G0W0@r²SCAN gives Zr₄CN₃ in I4/mmm (start: r²SCAN) an inelastic lifetime τ of 2 eV electrons in the G0W0 approximation of 8.8 fs, an electron λ_inel (2 eV, G₀W₀) of 7.4 nm, an inelastic lifetime τ of 2 eV holes in the G0W0 approximation of 11.1 fs, a hole λ_inel (2 eV, G₀W₀) of 7.0 nm and an electron λ_inel (5 eV, G₀W₀) of 1.2 nm.